First-principles data

Within r2SCAN+rVV10, monolayer MoSSe (S side down) on Co(10-10) is found to have an unrelaxed W_sep of 1.375 J m-2, an out-of-plane spacing between the 2D layer and the electrode of 1.947 angstrom, a contact work function of 4.804 eV and a change in E_vac after adding the 2D layer of -0.600 eV.

Within r2SCAN+rVV10, monolayer GeS on Mo(110) (remark: the sheet didn't stay whole) is found to have an unrelaxed W_sep of 4.971 J m-2, an out-of-plane spacing between the 2D layer and the electrode of 2.047 angstrom, a contact work function of 4.700 eV and a change in E_vac after adding the 2D layer of -0.263 eV.

Within r2SCAN+rVV10, the ZrTe2/monolayer MoS2 junction is found to have an unrelaxed W_sep of 0.268 J m-2, an out-of-plane spacing between the 2D layer and the electrode of 3.492 angstrom, a contact work function of 5.037 eV and a change in E_vac after adding the 2D layer of 0.012 eV.

Within r2SCAN+rVV10, the Hf (10-10)/monolayer MoSSe (S side down) junction (remark: the sheet didn't stay whole) is found to have an unrelaxed W_sep of 6.15 J m-2, an out-of-plane spacing between the 2D layer and the electrode of 1.30 angstrom, a contact work function of 4.00 eV and a change in E_vac after adding the 2D layer of 0.679 eV.

Within r2SCAN+rVV10, the Co (0001)/monolayer α-In2Se3 (tetrahedral In down) junction (remark: the sheet didn't stay whole) is found to have an unrelaxed W_sep of 2.12 J m-2, an out-of-plane spacing between the 2D layer and the electrode of 2.09 angstrom, a contact work function of 5.13 eV and a change in E_vac after adding the 2D layer of 0.133 eV.

Within r2SCAN+rVV10, the ZrSiTe/monolayer GeSe junction is found to have an unrelaxed W_sep of 0.329 J m-2, an out-of-plane spacing between the 2D layer and the electrode of 3.419 angstrom, a contact work function of 4.921 eV and a change in E_vac after adding the 2D layer of -0.057 eV.

Within r2SCAN+rVV10, the Pt (100)/monolayer PbI2 junction (remark: the sheet didn't stay whole) is found to have an unrelaxed W_sep of 1.653 J m-2, an out-of-plane spacing between the 2D layer and the electrode of 2.358 angstrom, a contact work function of 5.798 eV and a change in E_vac after adding the 2D layer of -0.768 eV.

the Cu3Au (111)/monolayer GeS junction was studied in r2SCAN+rVV10, where its unrelaxed W_sep equals 1.004 J m-2, its out-of-plane spacing between the 2D layer and the electrode equals 2.357 angstrom, its contact work function equals 4.955 eV and its change in E_vac after adding the 2D layer equals -0.593 eV.

Within r2SCAN+rVV10, the Au (100)/monolayer WSSe (Se side down) junction is found to have an unrelaxed W_sep of 0.666 J m-2, an out-of-plane spacing between the 2D layer and the electrode of 2.856 angstrom, a contact work function of 5.171 eV and a change in E_vac after adding the 2D layer of -0.016 eV.

Within r2SCAN+rVV10, the Cr (110)/monolayer GaS junction is found to have an unrelaxed W_sep of 1.531 J m-2, an out-of-plane spacing between the 2D layer and the electrode of 2.119 angstrom, a contact work function of 5.069 eV and a change in E_vac after adding the 2D layer of -0.649 eV.

the Ta (100)/monolayer WSi2N4 junction was studied in r2SCAN+rVV10 (remark: the sheet didn't stay whole), where its unrelaxed W_sep equals 1.24 J m-2, its out-of-plane spacing between the 2D layer and the electrode equals 2.77 angstrom, its contact work function equals 3.92 eV and its change in E_vac after adding the 2D layer equals -0.317 eV.

Within r2SCAN+rVV10, the TiSe2/monolayer PtTe2 junction is found to have an unrelaxed W_sep of 0.288 J m-2, an out-of-plane spacing between the 2D layer and the electrode of 3.40 angstrom, a contact work function of 5.52 eV and a change in E_vac after adding the 2D layer of -0.631 eV.

Within r2SCAN+rVV10, the Sb (0001)/monolayer PdS2 junction is found to have an unrelaxed W_sep of 0.337 J m-2, an out-of-plane spacing between the 2D layer and the electrode of 2.847 angstrom, a contact work function of 4.411 eV and a change in E_vac after adding the 2D layer of 0.107 eV.

the Bi (0001)/monolayer MoTe2 junction was studied in r2SCAN+rVV10, where its unrelaxed W_sep equals 0.302 J m-2, its out-of-plane spacing between the 2D layer and the electrode equals 3.43 angstrom, its contact work function equals 4.22 eV and its change in E_vac after adding the 2D layer equals -0.195 eV.